When monoclinic Sr₂Ni₃O₈ (space group #12) is calculated with r2SCAN+rVV10, the formation energy is -1.68 eV/atom.
When monoclinic RbGeBrCl₂ (space group #11) is calculated with r2SCAN+rVV10, the volume is 30.7 Å³/atom.
We ran PBE+D3(BJ) on a nanosheet of monoclinic ordered Na₀.₅Li₀.₅NbBr₆ (space group #7) (2-layer) and found that its cleavage energy is 0.27 J/m2.
We ran r2SCAN+U on CuCrF8 (space group P-1) and found that its formation energy is -2.04 eV/atom.